Calculated properties

orthorhombic magnesium silicon phosphide [#33], $\mathrm{P_{Si}}$ / HSE06 hybrid DFT / transition level above valence band (+1/-1) 1.76 eV / transition level below conduction band (+1/-1) 0.79 eV
orthorhombic ordered Ga$_{0.25}$Al$_{0.75}$N [#31], $\mathrm{N_{Ga}}$ / HSE06 hybrid DFT / transition level above valence band (+2/+1) 1.13 eV / transition level below conduction band (+2/+1) 3.84 eV / transition level above valence band (+1/0) 2.22 eV / transition level below conduction band (+1/0) 2.74 eV / transition level above valence band (0/-1) 2.54 eV / transition level below conduction band (0/-1) 2.43 eV
SrSn2Cl6·5H2O [C2/c], O on Cl's site, site 8f at 0.14 0.17 0.96 / DD-RSH-CAM / transition level above valence band (+1/-1) 2.40 eV / transition level below conduction band (+1/-1) 3.76 eV
Hg3ZnS4 [P-43m], Al on Zn's site / HSE06 hybrid DFT / transition level above valence band (+1/0) 1.04 eV / transition level below conduction band (+1/0) 0.00 eV
diamond cubic Si [Fd-3m], S on Si's site next to Te on Si's site / r2SCAN meta-GGA / transition level above valence band (+2/+1) 0.47 eV / transition level above valence band (+1/0) 0.71 eV
BiScO3 [C2/c], Bi on Sc's site, site 4c at 0.25 0.25 0 / r²SCAN with HSE06 band edges (remark: further charges may be stable) / transition level above valence band (+2/0) 1.79 eV / transition level below conduction band (+2/0) 2.10 eV
orthorhombic SrMgGe [#62], $\mathrm{Li_{Mg}}$ / HSE06 hybrid DFT / transition level above valence band (0/-1) 0.00 eV / transition level below conduction band (0/-1) 0.39 eV
rutile SnO2 [P42/mnm], Li on Sn's site / r²SCAN with HSE06 band edges (remark: further charges may be stable) / transition level above valence band (-2/-3) 2.12 eV / transition level below conduction band (-2/-3) 0.72 eV
trigonal Cu$_{2}$ScInO$_{4}$ [#164], $\mathrm{F_{O}}$, 2d site at (1/3, 2/3, 0.09) / r²SCAN with HSE06 band edges (remark: further charges may be stable) / transition level above valence band (+1/0) 2.04 eV / transition level below conduction band (+1/0) 0.07 eV
wurtzite indium(III) nitride, $\mathrm{In_{N}}$ / HSE06 hybrid DFT (remark: further charges may be stable) / transition level above valence band (+4/+3) 0.60 eV / transition level below conduction band (+4/+3) 0.07 eV / transition level above valence band (+3/+2) 0.63 eV / transition level below conduction band (+3/+2) 0.04 eV / transition level above valence band (+2/+1) 0.66 eV / transition level below conduction band (+2/+1) 0.02 eV
tetragonal strontium stannate [#140], $\mathrm{Sr_{i}}$ / HSE06 hybrid DFT (remark: further charges may be stable) / transition level above valence band (+2/+1) 3.43 eV / transition level below conduction band (+2/+1) 0.05 eV / transition level above valence band (+1/0) 3.47 eV / transition level below conduction band (+1/0) 0.01 eV
monoclinic Nb$_{2}$O$_{2}$(Se$_{2}$O$_{5}$)(SeO$_{3}$)$_{2}$ [#7], $\mathrm{F_{O}}$, 2a site at (0.59, 0.1, 0.33) / HSE06 hybrid DFT / transition level above valence band (+1/-1) 2.80 eV / transition level below conduction band (+1/-1) 0.92 eV
zinc-blende indium(III) phosphide, ($\mathrm{S_{P}}$–$\mathrm{V_{In}}$) defect complex / r2SCAN meta-GGA (remark: S_P–v_In can rearrange into a lower defect) / transition level above valence band (0/-1) 0.22 eV / transition level above valence band (-1/-2) 0.47 eV
tetragonal YCuOSe [#129], $\mathrm{V_{Se}}$ / DD-RSH-CAM / transition level above valence band (-1/-2) 2.71 eV / transition level below conduction band (-1/-2) 0.30 eV
monoclinic Ga$_{4}$TiO$_{8}$ [#12], $\mathrm{Ga_{Ti}}$ / DD-RSH-CAM / transition level above valence band (+1/0) 1.55 eV / transition level below conduction band (+1/0) 4.30 eV / transition level above valence band (0/-1) 2.09 eV / transition level below conduction band (0/-1) 3.76 eV
hexagonal antiperovskite Ba$_{3}$SbN [#194], $\mathrm{C_{N}}$ / HSE06 hybrid DFT / transition level above valence band (+3/+2) 0.69 eV / transition level below conduction band (+3/+2) 0.74 eV